DFT results

monolayer MoS$_2$ supported on RuO$_2$ (110)
functional: r2SCAN+rVV10 with HSE06 band edges
remark: this method failed a lab check: a barrier's change between two contacts, against spectra
electron barrier: 1.16 eV
hole barrier: 0.919 eV

Sc$_6$CdTe$_2$(21$\bar{3}$0) surface [P$\bar{6}$2m, No. 189]
functional: r2SCAN+rVV10
surface energy: 1.2 J/m2

NbV2Al [P4/mmm]
functional: DFT (r2SCAN)
electrons per atom (filled shells, Nb 4d): 4.4
band centre from the Fermi level (filled shells, Nb 4d): -2.14 eV
electrons per atom (filled shells, V 3d): 3.9
band centre from the Fermi level (filled shells, V 3d): -1.73 eV
electrons per atom (filled shells, Al 3p): 2.5
band centre from the Fermi level (filled shells, Al 3p): -2.73 eV

HgZn$_4$BeTe$_6$ [C222, No. 21]
functional: G0W0 from r2SCAN (with r2SCAN's spin-orbit coupling added)
theoretical least direct gap by G0W0 with spin-orbit coupling: 2.00 eV
theoretical excess of the least direct gap over the band gap by G0W0 with spin-orbit coupling: 0.00 eV

KMnP$_4$O$_{12}$ [C2/m, No. 12]
functional: hybrid DFT (HSE06)
electronic permittivity: 2.41
refractive index: 1.55
birefringence: 0.046
reflectance below the gap: 0.047
electronic polarisability: 20.1 Å³ per formula unit

amorphous In46Ga28Zn20Zr6 oxide
functional: r2SCAN+rVV10
remark: a learned potential made the glass; this method failed its lab check; its conductivities tend to be low
Allen-Feldman thermal conductivity (600 K): 0.896 W/(m K)

PrIrP [I4$_1$md, No. 109]
functional: DFT (r2SCAN)
elastic constant (C11): 189 GPa
elastic constant (C12): 107 GPa
elastic constant (C13): 122 GPa
elastic constant (C33): 235 GPa
elastic constant (C44): 48.8 GPa
elastic constant (C66): 60.6 GPa

BaAl$_2$Se$_4$ [I4/m, No. 87]
functional: r2SCAN+rVV10
theoretical band gap: 3.1 eV

BaLa2Te4 [Cmcm], (100) surface, ending in BaLa2Te4 over BaLa2Te4, from the bulk band edges
functional: hybrid DFT (HSE06)
surface electron affinity: 4.2 eV

amorphous Sn$_{20.3}$Zn$_{19.5}$O$_{60.2}$
functional: r2SCAN+rVV10
remark: a learned potential made the glass; this method failed its lab check; its conductivities tend to be low
Allen-Feldman thermal conductivity at 300 K: 0.815 W/(m K)
thermal diffusivity at 300 K: 0.315 mm²/s

stannite-type copper magnesium tin selenide, hole carriers
functional: r2SCAN+SOC
remark: The undoped crystal's own electrons and holes change the coefficient by 10 μV/K or more up to 10¹⁸ per cm³ at 300 K, up to 10¹⁹ at 600 K and up to 10²⁰ at 900 K, and the second set's often at heavier doping and lower temperature too. Those values, of which some even have their sign reversed, hang on the gap, and on giving electrons and holes the same relaxation time. r2SCAN usually makes a gap too narrow. HSE06 gives these bands a gap of 0.91 eV
highest power factor over relaxation time (300 K): 15 ×10¹⁰ W/(m K² s)
highest power factor over relaxation time (600 K): 44 ×10¹⁰ W/(m K² s)
highest power factor over relaxation time (900 K): 70 ×10¹⁰ W/(m K² s)

TiMoS$_3$ [P2$_1$/m, No. 11]
functional: DFT (r2SCAN)
colour CIELAB (L*): 65
colour CIELAB (a*): 0.00
colour CIELAB (b*): -2
colour CIELAB (C*): 2

UHBr$_2$ [R3m, No. 160]
functional: r2SCAN+rVV10
sizes of spin moments (with spin-orbit coupling, U): 2.19 μB

Sr2In5Sn4 [C2/m]
functional: DFT (r2SCAN)
elastic constant (C46): -4.4 GPa

PbSb2O6-type SrSb2O6 [P-31m], neutral Sr vacancy, Sr-rich
functional: DFT (r2SCAN)
unrelaxed formation energy: 13.37 eV
change of net moment: 2 μB

pyrite-type tin(IV) oxide, for T = 300 K
functional: DFT (r2SCAN)
median free path (heat carriers): 47 nm
median speed (heat carriers): 3.4 km/s
median lifetime (heat carriers): 13 ps